First-principles data

| Formula | Symmetry | Theory | Result |
|---|---|---|---|
| KSr$_2$Cu$_2$I$_2$ | #187 | DFT (PBEsol) | electron-phonon resistivity at 300 K along the direction of highest conductivity 18.83 uOhm cm; ratio of the largest to the smallest principal resistivity 39.42; 300 K nanowire resistivity for a square cross section 8 nm on a side 35.7 uOhm cm |
| TaSiAs | P4/nmm | DFT (PBEsol) | electron-phonon resistivity at 300 K along the direction of highest conductivity 34.33 uOhm cm; ratio of the largest to the smallest principal resistivity 1.16; resistivity due to phonon scattering at 77 K, calculated with Ziman's formula 5.20 uOhm cm; temperature coefficient of resistivity (TCR) due to electron-phonon scattering at 300 K 0.38 % per K; Drude relaxation time at 300 K 17.7 fs; plasma frequency (PBEsol) 2.71 eV |
| Sc2Ti2ON3 | R-3m | DFT (PBEsol) | electron-phonon resistivity at 300 K along the direction of highest conductivity 18.77 uOhm cm; ratio of the largest to the smallest principal resistivity 1.70; 300 K nanowire resistivity for a square cross section 8 nm on a side 27.2 uOhm cm |
| Ni$_3$InGa$_2$ | #191 | DFT (PBEsol) | electron-phonon resistivity at 300 K along the direction of highest conductivity 3.76 uOhm cm; ratio of the largest to the smallest principal resistivity 7.03; resistivity due to phonon scattering at 77 K, calculated with Ziman's formula 1.40 uOhm cm; temperature coefficient of resistivity (TCR) due to electron-phonon scattering at 300 K 0.36 % per K; Drude relaxation time at 300 K 18.8 fs; plasma frequency (PBEsol) 5.44 eV |
| PaCoRuSi2 | I-4m2 | DFT (PBEsol) | electron-phonon resistivity at 300 K along the direction of highest conductivity 23.14 uOhm cm; ratio of the largest to the smallest principal resistivity 2.34; resistivity due to phonon scattering at 77 K, calculated with Ziman's formula 5.39 uOhm cm; temperature coefficient of resistivity (TCR) due to electron-phonon scattering at 300 K 0.38 % per K; Drude relaxation time at 300 K 20.3 fs; plasma frequency (PBEsol) 2.54 eV |
| HfZnAl$_2$ | #123 | DFT (PBEsol) | electron-phonon resistivity at 300 K along the direction of highest conductivity 5.67 uOhm cm; ratio of the largest to the smallest principal resistivity 1.21; resistivity due to phonon scattering at 77 K, calculated with Ziman's formula 0.81 uOhm cm; temperature coefficient of resistivity (TCR) due to electron-phonon scattering at 300 K 0.38 % per K; Drude relaxation time at 300 K 22.9 fs; plasma frequency (PBEsol) 5.78 eV |
| TiGe | #62 | DFT (PBEsol) | electron-phonon resistivity at 300 K along the direction of highest conductivity 26.06 uOhm cm; ratio of the largest to the smallest principal resistivity 1.06; resistivity due to phonon scattering at 77 K, calculated with Ziman's formula 2.99 uOhm cm; temperature coefficient of resistivity (TCR) due to electron-phonon scattering at 300 K 0.39 % per K; Drude relaxation time at 300 K 45.2 fs; plasma frequency (PBEsol) 2.00 eV |
| Li$_2$CuSi$_2$ | #141 | DFT (PBEsol) | electron-phonon resistivity at 300 K along the direction of highest conductivity 9.86 uOhm cm; ratio of the largest to the smallest principal resistivity 1.44; resistivity due to phonon scattering at 77 K, calculated with Ziman's formula 0.92 uOhm cm; temperature coefficient of resistivity (TCR) due to electron-phonon scattering at 300 K 0.42 % per K; Drude relaxation time at 300 K 16.7 fs; plasma frequency (PBEsol) 5.17 eV |
| ScAgH | #129 | r2SCAN meta-GGA | electron-phonon resistivity at 300 K along the direction of highest conductivity 12.57 uOhm cm; ratio of the largest to the smallest principal resistivity 1.51; ρ$_{ph}$(77 K) from Ziman's formula with r2SCAN 2.13 uOhm cm; r2SCAN phonon-limited TCR at 300 K 0.39 % per K; τ$_{Drude}$ (300 K, r2SCAN) 16.9 fs; Drude plasma frequency calculated with r2SCAN 4.52 eV |
| NiAs-type IrSn | - | r2SCAN meta-GGA | electron-phonon resistivity at 300 K along the direction of highest conductivity 7.99 uOhm cm; ratio of the largest to the smallest principal resistivity 2.19; ρ$_{ph}$(77 K) from Ziman's formula with r2SCAN 2.02 uOhm cm; r2SCAN phonon-limited TCR at 300 K 0.35 % per K; τ$_{Drude}$ (300 K, r2SCAN) 12.0 fs; Drude plasma frequency calculated with r2SCAN 6.45 eV |
| HfTe | #129 | r2SCAN meta-GGA | electron-phonon resistivity at 300 K along the direction of highest conductivity 69.51 uOhm cm; ratio of the largest to the smallest principal resistivity 2.14; ρ$_{ph}$(77 K) from Ziman's formula with r2SCAN 17.14 uOhm cm; r2SCAN phonon-limited TCR at 300 K 0.35 % per K; τ$_{Drude}$ (300 K, r2SCAN) 9.0 fs; Drude plasma frequency calculated with r2SCAN 2.53 eV |
| LuY$_2$Al | #123 | DFT (PBEsol) | electron-phonon resistivity at 300 K along the direction of highest conductivity 45.69 uOhm cm; ratio of the largest to the smallest principal resistivity 1.04; resistivity due to phonon scattering at 77 K, calculated with Ziman's formula 8.79 uOhm cm; temperature coefficient of resistivity (TCR) due to electron-phonon scattering at 300 K 0.35 % per K; Drude relaxation time at 300 K 7.2 fs; plasma frequency (PBEsol) 3.83 eV |
| Li4IrGe | Immm | r2SCAN meta-GGA | electron-phonon resistivity at 300 K along the direction of highest conductivity 7.28 uOhm cm; ratio of the largest to the smallest principal resistivity 5.22; ρ$_{ph}$(77 K) from Ziman's formula with r2SCAN 2.10 uOhm cm; r2SCAN phonon-limited TCR at 300 K 0.385 % per K; τ$_{Drude}$ (300 K, r2SCAN) 13.8 fs; Drude plasma frequency calculated with r2SCAN 4.83 eV |
| CaYNiH$_5$ | #107 | DFT (PBEsol) | electron-phonon resistivity at 300 K along the direction of highest conductivity 7.12 uOhm cm; ratio of the largest to the smallest principal resistivity 96.86; resistivity due to phonon scattering at 77 K, calculated with Ziman's formula 0.97 uOhm cm; temperature coefficient of resistivity (TCR) due to electron-phonon scattering at 300 K 0.56 % per K; Drude relaxation time at 300 K 47.2 fs; plasma frequency (PBEsol) 3.12 eV |
| Li$_3$NiSi | #160 | DFT (PBEsol) | electron-phonon resistivity at 300 K along the direction of highest conductivity 7.79 uOhm cm; ratio of the largest to the smallest principal resistivity 23.75; resistivity due to phonon scattering at 77 K, calculated with Ziman's formula 1.25 uOhm cm; temperature coefficient of resistivity (TCR) due to electron-phonon scattering at 300 K 0.40 % per K; Drude relaxation time at 300 K 19.3 fs; plasma frequency (PBEsol) 4.71 eV |
| NaPdH | #187 | DFT (PBEsol) | electron-phonon resistivity at 300 K along the direction of highest conductivity 8.11 uOhm cm; ratio of the largest to the smallest principal resistivity 1.15; resistivity due to phonon scattering at 77 K, calculated with Ziman's formula 1.75 uOhm cm; temperature coefficient of resistivity (TCR) due to electron-phonon scattering at 300 K 0.39 % per K; Drude relaxation time at 300 K 17.7 fs; plasma frequency (PBEsol) 5.58 eV |